Simulation summary

HISS run on tetragonal intermetallic MoPd6Al (#123) (remark: other calculations of this phase find no net moment) finished: magnetic moment = 1.93 μB/formula unit
r2SCAN+rVV10 run on monoclinic N2H9V2Cl5 (#6) finished: magnetic moment = 0.00 μB/formula unit
r2SCAN+U run on orthorhombic yttrium platinum gallium oxide YPtGaO5 (#19) finished: magnetic moment = 0.00 μB/formula unit
PBE run on trigonal intermetallic Ti2TaWCo8 (#156) (remark: doubtful; another spin order may be lower) finished: magnetic moment = 4.22 μB/formula unit
r2SCAN+rVV10 run on tetragonal intermetallic In4Ga3Al (#139) finished: magnetic moment = 0.00 μB/formula unit
r2SCANh run on triclinic VTi7Ba31KN32 (#1) finished: magnetic moment = 0.00 μB/formula unit
r2SCAN run on orthorhombic calcium nickel oxide CaNiO3 (#63) finished: magnetic moment = 0.00 μB/formula unit
r2SCAN+U run on CoMnF8 (P-1) finished: magnetic moment = 6.0 μB/formula unit
r2SCAN run on trigonal rhodium beryllium zinc silicide Rh3BeZnSi (#156) finished: magnetic moment = 0.00 μB/formula unit
r2SCAN+SOC run on L12 Ni3Au (remark: another spin order may be lower) finished: magnetic moment = 2.07 μB/formula unit
PBE run on Zr4MoNi (F-43m) finished: magnetic moment = 0.00 μB/formula unit
r2SCAN run on orthorhombic intermetallic Sc2TiIn3 (#65) finished: magnetic moment = 0.7 μB/formula unit
r2SCAN run on tetragonal yttrium manganese boride YMnB (#129) (remark: the magnetic order is undecided) finished: magnetic moment = 2.08 μB/formula unit
LDA run on hexagonal niobium vanadium oxide NbVO4 (#187) finished: magnetic moment = 0.08 μB/formula unit
r2SCAN+rVV10 run on orthorhombic indium sulfide In2S3 (#70) finished: magnetic moment = 0.00 μB/formula unit
r2SCAN run on monoclinic erbium tantalum oxide ErTaO4 (#13) (remark: 4f moments left out) finished: magnetic moment = 0.00 μB/formula unit
r2SCAN run on hexagonal gadolinium iridium boride GdIr6B3 (#174) finished: magnetic moment = 7.06 μB/formula unit
PBE run on tetragonal sodium manganese indium sulfide NaMn2InS4 (#121) finished: magnetic moment = 0.00 μB/formula unit
r2SCAN run on monoclinic intermetallic NpAu2Cd2 (#12) finished: magnetic moment = 0.00 μB/formula unit
r2SCAN run on rhombohedral manganese iron oxide MnFeO3 (#146) finished: magnetic moment = 1.5 μB/formula unit
r2SCAN+U run on Ti7O9 (C2/m) finished: magnetic moment = 0.00 μB/formula unit
WC run on orthorhombic tungsten titanium vanadium oxide WTi2VO8 (#35) (remark: another spin order may be lower) finished: magnetic moment = 2.57 μB/formula unit
PBEsol run on cubic intermetallic Li3MnPt4Sn4 (#215) (remark: not the ground state) finished: magnetic moment = 3.64 μB/formula unit
rVV10 run on orthorhombic iron nickel telluride Fe2NiTe2 (#72) (remark: other calculations of this phase find no net moment) finished: magnetic moment = 4.96 μB/formula unit
r2SCAN+rVV10 run on Cs2(N3)Br (I4/mmm) finished: magnetic moment = 0.00 μB/formula unit
r2SCAN run on Ra5Pb2Te4 (R-3m) finished: magnetic moment = 0.00 μB/formula unit
r2SCAN run on tetragonal Ni5GeSe2 (#139) (remark: the magnetic order is undecided) finished: magnetic moment = 0.00 μB/formula unit
RPBE run on monoclinic calcium titanium cadmium antimonide CaTiCd4Sb4 (#10) (remark: another spin order may be lower) finished: magnetic moment = 1.86 μB/formula unit
PBE+U run on orthorhombic potassium zinc manganese fluoride KZnMnF6 (#74) finished: magnetic moment = 0.00 μB/formula unit
r2SCAN run on rhombohedral copper chromium titanium sulfide Cu2Cr3TiS8 (#166) finished: magnetic moment = 8.16 μB/formula unit
r2SCAN run on YThB2N2 (Amm2) finished: magnetic moment = 0.00 μB/formula unit
r2SCAN+rVV10 run on monoclinic CuTe2I (#14) finished: magnetic moment = 0.00 μB/formula unit